Task: estimate the r²SCAN result for a-Ni₅₆Si₂₃Mo₂₁ (remark: a learned potential made the glass; not converged).
Answer: thermopower at 300 K 3.3 μV/K

Q: What does r²SCAN give for amorphous Ti50Cu29B21 (remark: a learned potential made the glass; not converged)?
A: The thermopower at 300 K is -0.7 μV/K.

Task: estimate the r²SCAN result for a-Cu₆₆Ni₁₉P₁₅ (remark: a learned potential made the glass; not converged).
Answer: thermopower at 300 K -0.1 μV/K